At the revTPSS level, In₄AlGaPAs₅ (Cm) shows a cell volume (24 atoms) of 626.8 Å³.
At the PET-OMAD-S (machine-learned potential) level, Ba₂SrSO₆ (Fm-3m) shows a cell volume (40 atoms) of 539.6 Å³ and a volume per atom of 13.49 Å³.
At the r²SCAN level, Ca₅In₂Ga₂ intermetallic (Cmce) shows a cell volume of 1058 Å³ and a number of atoms in the cell of 36.
According to vdW-DF3-opt2, Ca₂Pt₃Cu intermetallic (R-3m) has a cell volume (hexagonal axes, Z = 3) of 322.5 Å³ and a volume per atom of 17.92 Å³.